We ran r2SCAN+U on V9O17 [P-1] and found that its convex hull distance ΔE$_{hull}$ is 3 meV per atom and its D$_{calc}$ is 4.65 g/cm^3. We ran DFT (r2SCAN) on Ga1 Sb2 Ti6 [No. 189] and found that its worst-axis ρ$_{0λ}$ is 61.3 ×10⁻¹⁶ Ω m². We ran r2SCAN+rVV10 on a Pd$_3$Te$_2$(110)/BaMg$_2$As$_2$(0001) junction and found that its shortest nearest-neighbor distance across the interface is 2.50 Å and its interface dipole potential step ΔV is 1.44 eV. When Ga1 Sc4 Te1 [No. 62] is calculated with DFT (r2SCAN), the number of electrons in occupied 5s states per Te atom is 1.7, the band center ε_5s − E$_F$ of occupied Te states is -12.74 eV, the number of electrons in occupied 5p states per Te atom is 4.6 and the band center ε_5p − E$_F$ of occupied Te states is -4.55 eV. When Al2 Li2 Se3 Te1 [No. 5] is calculated with DFT (r2SCAN) (remark: without LO-TO splitting), the highest Γ-point phonon frequency is 376 cm⁻¹. When Ca1 O7 Si2 Zr1 [No. 5] is calculated with DFT (r2SCAN), the stiffness matrix element C$_{44}$ is 77.9 GPa, the stiffness matrix element C$_{55}$ is 94.3 GPa, the stiffness matrix element C$_{66}$ is 57.3 GPa, the stiffness matrix element C$_{15}$ is -16.5 GPa, the stiffness matrix element C$_{25}$ is 41.6 GPa and the stiffness matrix element C$_{35}$ is 21.4 GPa. When C$_{12}$H$_{22}$O$_4$ [No. 2] is calculated with r2SCAN+rVV10, the electron band mass is 2.50 m_0. When the (21-34) surface of La3MoO6 [R-3] (ending in LaO over LaO and O) is calculated with r2SCAN+U, the outward shift δz of outer La atoms with respect to mid-slab is -0.39 Å and the outward shift δz of outer O atoms with respect to mid-slab is -0.14 Å. We ran DFT (r2SCAN) on Ga3 Mg5 [No. 65] and found that its enthalpy of formation is -0.11 eV/atom. We ran DFT (PBEsol) on Mo5 Ti3 [No. 44] and found that its average DOS within approximately ±0.2 eV of the Fermi level is 1.110 states/eV per atom. We ran r2SCAN+rVV10 on CuC$_4$ONH$_7$Cl [No. 12] and found that its phonon free energy at 50 K is 204 meV per atom, its phonon free energy at 100 K is 203 meV per atom, its phonon free energy at 200 K is 195 meV per atom, its phonon free energy at 298 K is 184 meV per atom, its phonon free energy at 600 K is 127 meV per atom and its phonon free energy at 1000 K is 15 meV per atom. When Hf2 N2 S1 [No. 71] is calculated with DFT (r2SCAN), the enthalpy of formation is -2.04 eV/atom. We ran the Bethe-Salpeter equation (on r2SCAN's bands) on Ba1 S2 Sn1 [No. 14] and found that its Bethe-Salpeter binding energy E$_b$ of the first singlet exciton is 0.163 eV, its exciton singlet–triplet splitting is 70.2 meV, its energy of the first non-dark singlet exciton relative to the lowest singlet is 79 meV and its splitting between the lowest singlet and the lowest bright exciton is 79 meV. When C$_\text{i}$ in non-crystalline Zr$_{33.33}$O$_{66.67}$ (mean across sites) is calculated with hybrid DFT (HSE06) (remark: this method missed its lab check; a learned potential made the glass; only 2 of 6 sites gave a value), the E$_{vert}$(+2→+1) referenced to the valence band maximum is 4.98 eV, the energy separation from the vertical +2 → +1 level up to the conduction band edge is 0.23 eV, the E$_{vert}$(0→-1) referenced to the valence band maximum is 4.72 eV and the energy separation from the vertical 0 → -1 level up to the conduction band edge is 0.39 eV. We ran DFT (r2SCAN) on MgZr4Zn [P4/mmm] and found that its stiffness matrix element C$_{11}$ is 124 GPa, its stiffness matrix element C$_{12}$ is 40.6 GPa, its stiffness matrix element C$_{13}$ is 71.2 GPa, its stiffness matrix element C$_{33}$ is 95.9 GPa, its stiffness matrix element C$_{44}$ is 65.4 GPa and its stiffness matrix element C$_{66}$ is 28.1 GPa. When Hf2 Pt1 S5 Se1 [No. 156] (+2% axial strain along [1$\bar{1}$00] at fixed cross-section) is calculated with rVV10 (remark: without LO-TO splitting), the highest Γ-point phonon frequency is 313 cm⁻¹.